Simulation summary

1. TiIrBe2 (Fm-3m): GGA-PBE volume of the conventional unit cell (Z = 4) 183.0 Å³
2. CuSnSb (P3m1): SevenNet-l3i5 (machine-learned potential) (remark: doubtful: it relaxed to a cell whose proportions differ from the given one's by over 8%) volume of the unit cell (3 atoms) 75.10 Å³, volume per atom 25.03 Å³
3. antimony selenoiodide (Pnma): r2SCAN+rVV10 volume of the conventional unit cell 384.2 Å³, number of atoms in the cell 12
4. TiOs2Sn (Fm-3m): HSE unit cell volume (16 atoms) 245.9 Å³
5. Sc2RhAl3 (P6_3/mmc): r²SCAN cell volume (Z = 2) 205.6 Å³
6. Pb3Sn2Se5 (C2/m): PET-OMat-S (machine-learned potential) unit-cell volume (20 atoms) 582.5 Å³
7. antiperovskite Fe3GaC: GGA-PBE unit cell volume (5 atoms) 53.16 Å³
8. ScZrFeGe2 (C2/m): HSE conventional cell volume (20 atoms) 334.4 Å³
9. CdZn3Te4 (Pm): SevenNet-0 (machine-learned potential) volume of the conventional unit cell (8 atoms) 249.3 Å³
10. Cs3TlSn2Cl12 (P-4m2): r2SCAN+rVV10 conventional cell volume (18 atoms) 527.0 Å³
11. cadmium metasilicate (P2_1/c): HSEsol conventional cell volume 747.0 Å³, number of formula units Z 12
12. hexagonal PtSn: r2SCAN0 unit cell volume 79.36 Å³, number of formula units Z 2, volume per atom 19.84 Å³
13. PtAg2 (P-3m1): optB88-vdW unit cell volume 50.59 Å³, number of formula units Z 1, volume per atom 16.86 Å³
14. tungsten dioxide (P6_3/mmc): r2SCAN+rVV10 unit cell volume (6 atoms) 67.98 Å³
15. calcite (calcium carbonate): SCAN cell volume V (hexagonal axes, Z = 6) 364.2 Å³
16. CdAl4P4Se (R3m): r²SCAN cell volume V (hexagonal axes, Z = 3) 654.9 Å³
17. K2H6PbO6 (R-3): MACE-MPA-0 (machine-learned potential) (remark: doubtful: it relaxed to a cell whose proportions differ from the given one's by over 8%) cell volume (hexagonal axes) 529.8 Å³, number of formula units Z 3, volume per atom 11.77 Å³
18. HgCdSeTe (P222_1): r²SCAN unit cell volume 258.1 Å³, number of formula units Z 2, volume per atom 32.26 Å³
19. In6AlP3As4 (R3m): GGA-PBEsol cell volume V (hexagonal axes, Z = 3) 880.2 Å³
20. CH6Cl3HgN (P3_2): r2SCAN+rVV10 cell volume V (Z = 3) 497.9 Å³
21. L12 MnNi3 (Pm-3m): r²SCAN cell volume V 44.67 Å³, number of atoms in the cell 4, volume per atom 11.17 Å³
22. Na2YScSe4 (P2/m): GGA-PBEsol cell volume (Z = 1) 189.8 Å³, volume per atom 23.73 Å³
23. YSbV2O8 (I-4m2): LDA volume of the unit cell (24 atoms) 312.4 Å³
24. InScNiO4 (I4mm): MACE-MPA-0 (machine-learned potential) conventional cell volume (Z = 2) 164.3 Å³